Simulation summary

When Tl3Ce3ScS8 (R-3m) is calculated with r2SCAN+rVV10, the cell volume V (hexagonal axes) is 1264 Å³, the number of formula units Z is 3 and the volume per atom is 28.10 Å³. We ran MS2 on Pb (I41/amd, #141) and found that its volume of the conventional unit cell is 123.0 Å³ and its number of atoms in the cell is 4. When BiScO4 (I41md) is calculated with r2SCAN+rVV10, the unit cell volume is 308.4 Å³ and the number of atoms in the cell is 24. We ran r2SCAN+D4 on GaRhI6 (F222, #22) and found that its cell volume is 2207 Å³ and its number of formula units Z is 8. We ran MACE-MPA-0 (machine-learned potential) on Hf3TiP4 (P2/c, #13) and found that its conventional cell volume is 273.0 Å³ and its number of formula units Z is 2. We ran r2SCAN meta-GGA on Li3GaGeO5 (Pna21, #33) and found that its cell volume V (40 atoms) is 424.0 Å³ and its volume per atom is 10.60 Å³. We ran r2SCAN meta-GGA on La8Al2Si (C2/m) and found that its cell volume (Z = 2) is 682.0 Å³ and its volume per atom is 31.00 Å³. When Pb5ZrTi4O15 (Cmm2, #35) is calculated with r2SCAN+rVV10, the conventional cell volume is 652.5 Å³ and the number of atoms in the cell is 50. We ran HSE06+D3 on AgHg2InS4 (Cm, #8) and found that its cell volume is 389.6 Å³ and its number of atoms in the cell is 16. We ran rMS-RPBEl on AgTi7 (Fm-3m) and found that its cell volume (Z = 4) is 555.6 Å³ and its volume per atom is 17.36 Å³. We ran r2SCAN meta-GGA on NaCu2TiTe3 (R3m, #160) and found that its cell volume (hexagonal axes) is 499.0 Å³ and its number of atoms in the cell is 21. When NbHfS4 (P-6m2, #187) is calculated with rVV10, the unit-cell volume (6 atoms) is 127.7 Å³ and the volume per atom is 21.29 Å³. We ran PET-MAD-S 1.6+D3(BJ) (machine-learned potential) on CdZnSb3I (Cc, #9) and found that its conventional cell volume is 737.7 Å³ and its number of formula units Z is 4. When TlCdSnCl5 (C2/c) is calculated with r2SCAN+rVV10, the volume of the conventional unit cell is 986.6 Å³ and the number of formula units Z is 4. When Mg2LaPd (Cmcm, #63) is calculated with r2SCAN meta-GGA, the cell volume V is 380.5 Å³, the number of atoms in the cell is 16 and the volume per atom is 23.78 Å³. When ScNbSi2 (Pmn21) is calculated with optB88-vdW, the unit cell volume (8 atoms) is 134.2 Å³. When ZrNbO4 (P4/mmm, #123) is calculated with MACE-MPA-0 (machine-learned potential), the cell volume V is 65.94 Å³, the number of formula units Z is 1 and the volume per atom is 10.99 Å³. When Sc2Ge2O7 (Fd-3m) is calculated with r2SCAN meta-GGA, the volume of the unit cell (Z = 8) is 887.0 Å³. We ran DFT (PBE) on Sc2Al2SiO8 (Cm, #8) and found that its volume of the unit cell (Z = 2) is 290.4 Å³. When CaSi2 (Fm-3m, #225) is calculated with LAK, the unit cell volume (Z = 4) is 296.0 Å³. We ran PET-MAD-S 1.6 (machine-learned potential) on BN (F-43m, #216) and found that its cell volume (Z = 4) is 46.84 Å³ and its volume per atom is 5.856 Å³. When LuPt2BeSi (P4/nmm, #129) is calculated with r2SCAN meta-GGA, the volume of the conventional unit cell is 156.2 Å³ and the number of formula units Z is 2. When In4AlP3Sb2 (Imm2, #44) is calculated with SevenNet-0 (machine-learned potential), the unit-cell volume (20 atoms) is 576.0 Å³. We ran r2SCAN meta-GGA on M'-type LuTaO4 and found that its cell volume V (Z = 2) is 143.2 Å³. We ran DFT-LDA on hexagonal close-packed V and found that its unit cell volume is 25.77 Å³, its number of atoms in the cell is 2 and its volume per atom is 12.89 Å³. When GeSi11C12 (Pmc21, #26) is calculated with r2SCAN+rVV10, the volume of the unit cell is 500.6 Å³ and the number of formula units Z is 2. When LaBi3S6 (P21/m, #11) is calculated with r2SCAN+rVV10, the volume of the unit cell is 502.4 Å³ and the number of formula units Z is 2. When Na2PtC2 (P-3m1, #164) is calculated with r2SCAN meta-GGA, the conventional cell volume is 90.39 Å³ and the number of formula units Z is 1. When Cd5BeSe6 (P-3m1) is calculated with DFT (PBEsol), the volume of the conventional unit cell (12 atoms) is 250.8 Å³ and the volume per atom is 20.90 Å³. When FePt3Ga (C2/c) is calculated with PET-OMat-S (machine-learned potential), the unit cell volume (20 atoms) is 296.3 Å³. We ran r2SCAN meta-GGA on Y2Ta3Ge4 (Pnma, #62) and found that its volume of the conventional unit cell (Z = 4) is 671.4 Å³. When NaNi6Ge4 (P-6m2, #187) is calculated with r2SCAN meta-GGA, the cell volume V is 145.8 Å³ and the number of atoms in the cell is 11.